First-principles data

Formula & Symmetry & Functional & Result \\
\hline
Gd$_{2}$ZnS$_{2}$O$_{14}$Te$_{2}$ & #2 & r²SCAN & rms displacement at 298 K (O, a) 0.117 Å; rms displacement at 298 K (O, b) 0.111 Å; rms displacement at 298 K (O, c) 0.106 Å \\
Ga$_{2}$MgSiAs$_{4}$ & #121 & r²SCAN & rms displacement at 298 K (As, c) 0.091 Å; rms displacement at 298 K (As, perpendicular to c) 0.088 Å \\
Ca$_{4}$HoO$_{10}$B$_{3}$ & #8 & r²SCAN & rms displacement at 298 K (Ca, a) 0.089 Å; rms displacement at 298 K (Ca, b) 0.110 Å; rms displacement at 298 K (Ca, c) 0.084 Å; rms displacement at 298 K (Ho, a) 0.069 Å; rms displacement at 298 K (Ho, b) 0.100 Å; rms displacement at 298 K (Ho, c) 0.066 Å \\
stannite CoCu$_{2}$SiS$_{4}$ & - & r²SCAN & rms displacement at 298 K (Cu, c) 0.111 Å; rms displacement at 298 K (Cu, perpendicular to c) 0.114 Å; rms displacement at 298 K (Co, c) 0.097 Å; rms displacement at 298 K (Co, perpendicular to c) 0.093 Å; rms displacement at 298 K (Si, c) 0.081 Å; rms displacement at 298 K (Si, perpendicular to c) 0.081 Å \\
MoCr$_{2}$Ba$_{3}$O$_{9}$ & #194 & r2SCAN+U & rms displacement at 298 K (Ba, c) 0.080 Å; rms displacement at 298 K (Ba, perpendicular to c) 0.073 Å; rms displacement at 298 K (Cr, c) 0.056 Å; rms displacement at 298 K (Cr, perpendicular to c) 0.058 Å; rms displacement at 298 K (Mo, c) 0.051 Å; rms displacement at 298 K (Mo, perpendicular to c) 0.053 Å \\
TaY$_{3}$O$_{7}$ & #2 & r²SCAN & rms displacement at 298 K (O, a) 0.077 Å; rms displacement at 298 K (O, b) 0.090 Å; rms displacement at 298 K (O, c) 0.087 Å \\
CaMnP2O7 & P-1 & r2SCAN+U & rms displacement at 298 K (Ca, a) 0.098 Å; rms displacement at 298 K (Ca, b) 0.110 Å; rms displacement at 298 K (Ca, c) 0.086 Å; rms displacement at 298 K (Mn, a) 0.081 Å; rms displacement at 298 K (Mn, b) 0.086 Å; rms displacement at 298 K (Mn, c) 0.090 Å \\
Cs2HfS3 & Cmcm & r2SCAN+rVV10 & rms displacement at 298 K (Cs, a) 0.161 Å; rms displacement at 298 K (Cs, b) 0.151 Å; rms displacement at 298 K (Cs, c) 0.176 Å; rms displacement at 298 K (Hf, a) 0.124 Å; rms displacement at 298 K (Hf, b) 0.102 Å; rms displacement at 298 K (Hf, c) 0.090 Å \\
Na$_{2}$ZnO$_{4}$H$_{4}$ & #14 & r²SCAN & rms displacement at 298 K (Na, a) 0.127 Å; rms displacement at 298 K (Na, b) 0.129 Å; rms displacement at 298 K (Na, c) 0.133 Å; rms displacement at 298 K (Zn, a) 0.110 Å; rms displacement at 298 K (Zn, b) 0.119 Å; rms displacement at 298 K (Zn, c) 0.107 Å \\
CuKPO$_{4}$ & #64 & r²SCAN & rms displacement at 298 K (K, a) 0.160 Å; rms displacement at 298 K (K, b) 0.135 Å; rms displacement at 298 K (K, c) 0.117 Å; rms displacement at 298 K (Cu, a) 0.090 Å; rms displacement at 298 K (Cu, b) 0.105 Å; rms displacement at 298 K (Cu, c) 0.101 Å \\
Ti2In2N & R-3m & r²SCAN & rms displacement at 298 K (Ti, c) 0.066 Å; rms displacement at 298 K (Ti, perpendicular to c) 0.066 Å; rms displacement at 298 K (In, c) 0.076 Å; rms displacement at 298 K (In, perpendicular to c) 0.093 Å; rms displacement at 298 K (N, c) 0.073 Å; rms displacement at 298 K (N, perpendicular to c) 0.067 Å \\
MgSrBaSi$_{2}$O$_{7}$ & #4 & r²SCAN & rms displacement at 298 K (O, a) 0.088 Å; rms displacement at 298 K (O, b) 0.098 Å; rms displacement at 298 K (O, c) 0.096 Å \\